Computed values

* PtZn2Ga (P4/mmm): HISS theoretical electronic band gap 0.0 eV
* Cs2SeBr4Cl2 (I4/mmm): r2SCAN+rVV10 per-axis rms displacement of Cs atoms from equilibrium at 298 K 0.164 Å, per-axis rms displacement of Se atoms from equilibrium at 298 K 0.132 Å, per-axis rms displacement of Br atoms from equilibrium at 298 K 0.157 Å, per-axis rms displacement of Cl atoms from equilibrium at 298 K 0.166 Å
* half-Heusler NaCdAs: MACE-MPA-0 (machine-learned potential) Hill shear modulus 21.51 GPa, polycrystalline Young's modulus (Hill) 55.26 GPa, second-order elastic constant C11 72.33 GPa, second-order elastic constant C12 27.96 GPa, second-order elastic constant C44 21.07 GPa, ν_VRH 0.285
* ordered CrS1.5Se0.5 (P3m1, #156), +1% biaxial strain in the (0001) plane, other dimensions held: rMGGAC (remark: doubtful: the gap is so narrow that the bands may be crossed or inverted) theoretical lowest direct bandgap 0.438 eV